DFT results

WLa2Te6O18 (space group P3c1) / r²SCAN+rVV10 / mean Bader basin volume V_Bader of La: 17.3 Å³ / mean Bader basin volume V_Bader of W: 10.4 Å³ / mean Bader basin volume V_Bader of Te: 17.6 Å³ / mean Bader basin volume V_Bader of O: 14.0 Å³
In2Pt7Sr3 (space group R-3m) / r2SCAN meta-GGA / mean Bader basin volume V_Bader of Sr: 17.7 Å³ / mean Bader basin volume V_Bader of Pt: 22.7 Å³ / mean Bader basin volume V_Bader of In: 16.7 Å³
ZnCuY (space group Pnma) / r2SCAN meta-GGA / mean Bader basin volume V_Bader of Y: 16.2 Å³ / mean Bader basin volume V_Bader of Cu: 20.0 Å³ / mean Bader basin volume V_Bader of Zn: 19.4 Å³
Sn3Ni4MgY2 (space group P-4m2) / r2SCAN meta-GGA / mean Bader basin volume V_Bader of Y: 16.7 Å³ / mean Bader basin volume V_Bader of Mg: 6.5 Å³ / mean Bader basin volume V_Bader of Ni: 19.0 Å³ / mean Bader basin volume V_Bader of Sn: 24.2 Å³
In5Rh2 (space group C2/m) / r2SCAN meta-GGA / mean Bader basin volume V_Bader of Rh: 20.5 Å³ / mean Bader basin volume V_Bader of In: 20.3 Å³
CuPt4Pd3 (space group C2/m) / r2SCAN meta-GGA / mean Bader basin volume V_Bader of Pd: 14.0 Å³ / mean Bader basin volume V_Bader of Pt: 16.4 Å³ / mean Bader basin volume V_Bader of Cu: 10.3 Å³
AlInAu2Sr (space group I-4m2) / r2SCAN meta-GGA / mean Bader basin volume V_Bader of Sr: 19.6 Å³ / mean Bader basin volume V_Bader of Au: 31.4 Å³ / mean Bader basin volume V_Bader of In: 21.0 Å³ / mean Bader basin volume V_Bader of Al: 12.8 Å³
C6H16GaNO (space group P21) / r²SCAN+rVV10 / mean Bader basin volume V_Bader of N: 10.5 Å³ / mean Bader basin volume V_Bader of H: 6.8 Å³ / mean Bader basin volume V_Bader of Ga: 11.9 Å³ / mean Bader basin volume V_Bader of C: 10.0 Å³ / mean Bader basin volume V_Bader of O: 14.9 Å³
Cd3Ho (space group Cmcm) / r2SCAN meta-GGA / mean Bader basin volume V_Bader of Ho: 18.4 Å³ / mean Bader basin volume V_Bader of Cd: 24.4 Å³
AgHfO5P (space group C2/c) / r2SCAN meta-GGA / mean Bader basin volume V_Bader of Ag: 19.7 Å³ / mean Bader basin volume V_Bader of Hf: 10.0 Å³ / mean Bader basin volume V_Bader of P: 2.8 Å³ / mean Bader basin volume V_Bader of O: 14.5 Å³
UTlCl4 (space group C2/c) / r²SCAN+U / mean Bader basin volume V_Bader of Tl: 31.8 Å³ / mean Bader basin volume V_Bader of U: 20.1 Å³ / mean Bader basin volume V_Bader of Cl: 30.8 Å³
Rh4FeGe2 (space group R-3m) / r2SCAN meta-GGA / mean Bader basin volume V_Bader of Fe: 9.3 Å³ / mean Bader basin volume V_Bader of Rh: 16.6 Å³ / mean Bader basin volume V_Bader of Ge: 12.6 Å³
MoZrO5 (space group C2/c) / r2SCAN meta-GGA / mean Bader basin volume V_Bader of Zr: 10.4 Å³ / mean Bader basin volume V_Bader of Mo: 11.3 Å³ / mean Bader basin volume V_Bader of O: 18.5 Å³
ZnNi3La2Ge4 (space group P-4m2) / r2SCAN meta-GGA / mean Bader basin volume V_Bader of La: 20.8 Å³ / mean Bader basin volume V_Bader of Ni: 14.9 Å³ / mean Bader basin volume V_Bader of Zn: 14.6 Å³ / mean Bader basin volume V_Bader of Ge: 18.7 Å³
C18H14N8 (space group P-1) / r²SCAN+rVV10 / mean Bader basin volume V_Bader of C: 10.8 Å³ / mean Bader basin volume V_Bader of H: 6.2 Å³ / mean Bader basin volume V_Bader of N: 12.6 Å³
InCu3La4 (space group Pmm2) / r2SCAN meta-GGA / mean Bader basin volume V_Bader of La: 27.4 Å³ / mean Bader basin volume V_Bader of Cu: 24.0 Å³ / mean Bader basin volume V_Bader of In: 32.5 Å³